formula; symmetry; method; result
CaGa2Al; Cmcm; r²SCAN; "Fermi-level DOS projected onto Ca 3d orbitals (per eV per Ca atom) 0.37; Fermi-level DOS projected onto Ga 4s orbitals (per eV per Ga atom) 0.070; Fermi-level DOS projected onto Ga 4p orbitals (per eV per Ga atom) 0.30; Fermi-level DOS projected onto Al 3p orbitals (per eV per Al atom) 0.14"
Ta2Co5AlB2; P4/mbm; r²SCAN; "Fermi-level DOS projected onto Ta 5d orbitals (per eV per Ta atom) 0.76; Fermi-level DOS projected onto Co 3d orbitals (per eV per Co atom) 0.47; Fermi-level DOS projected onto Al 3p orbitals (per eV per Al atom) 0.12; Fermi-level DOS projected onto B 2p orbitals (per eV per B atom) 0.19"
Ir2Ga9; Pc; r²SCAN; "Fermi-level DOS projected onto Ir 5d orbitals (per eV per Ir atom) 0.19; Fermi-level DOS projected onto Ga 4s orbitals (per eV per Ga atom) 0.044; Fermi-level DOS projected onto Ga 4p orbitals (per eV per Ga atom) 0.17"
NbCoNi6; C2/m; r²SCAN; "Fermi-level DOS projected onto Nb 4d orbitals (per eV per Nb atom) 0.57; Fermi-level DOS projected onto Co 3d orbitals (per eV per Co atom) 0.88; Fermi-level DOS projected onto Ni 3d orbitals (per eV per Ni atom) 0.71"